{"formula": "CoMn", "sg": "R-3m", "xc": "MEAM (force field)", "unit cell volume (hexagonal axes, Z = 3) [Å³]": 69.07}
{"formula": "Cs2Ca2SbAs", "sg": "P4mm, #99", "xc": "DFT-r2SCAN", "unit-cell volume [Å³]": 242.2, "number of formula units Z": 1}
{"formula": "zinc cyanamide", "sg": "R-3m, #166", "xc": "DFT-r2SCAN", "volume of the unit cell (hexagonal axes, 12 atoms) [Å³]": 127.5}
{"formula": "TiNbCoSi2", "sg": "I-4m2, #119", "xc": "SevenNet-0 (machine-learned potential)", "cell volume [Å³]": 150.7, "number of atoms in the cell": 10}
{"formula": "MgCdHgS3", "sg": "Imm2, #44", "xc": "DFT-r2SCAN", "cell volume (12 atoms) [Å³]": 295.7}
{"formula": "Y2LuAu5", "sg": "Amm2, #38", "xc": "PET-OMAD-S (machine-learned potential)", "volume of the conventional unit cell (Z = 2) [Å³]": 338.5, "volume per atom [Å³]": 21.15}
{"formula": "SiTe2", "sg": "P63/mmc", "xc": "vdW-DF3-opt2", "volume of the unit cell (Z = 2) [Å³]": 157.4}
{"formula": "FePdNi3", "sg": "P-1, #2", "xc": "PET-OMat-S (machine-learned potential)", "unit-cell volume [Å³]": 119.8, "number of atoms in the cell": 10, "volume per atom [Å³]": 11.98}
{"formula": "Mg3Pt4Zn", "sg": "I4/mmm", "xc": "DFT-r2SCAN", "unit cell volume [Å³]": 241.1, "number of atoms in the cell": 16, "volume per atom [Å³]": 15.07}
{"formula": "Pd3Cu2", "sg": "P4/mmm, #123", "xc": "DFT-r2SCAN", "unit cell volume (10 atoms) [Å³]": 136.0}
{"formula": "Sm2Tc3Si4", "sg": "P2_1/c, #14", "xc": "DFT-r2SCAN", "unit cell volume (18 atoms) [Å³]": 299.0}
{"formula": "EuPd2Bi2", "sg": "P4/nmm, #129", "xc": "DFT-r2SCAN", "unit cell volume [Å³]": 251.1, "number of atoms in the cell": 10, "volume per atom [Å³]": 25.11}
{"formula": "BaAgGa3", "sg": "I-4m2, #119", "xc": "DFT-HSE06", "cell volume [Å³]": 231.4, "number of formula units Z": 2}
{"formula": "Cs2MnI4", "sg": "P2_1/m, #11", "xc": "r2SCAN+U+rVV10", "volume of the unit cell (14 atoms) [Å³]": 650.0, "volume per atom [Å³]": 46.43}
{"formula": "Li2PdCl5", "sg": "Cmcm, #63", "xc": "r2SCAN+rVV10", "cell volume V (32 atoms) [Å³]": 685.8}
{"formula": "bcc tin", "xc": "DFT-r2SCAN", "unit cell volume [Å³]": 53.87, "number of atoms in the cell": 2, "volume per atom [Å³]": 26.93}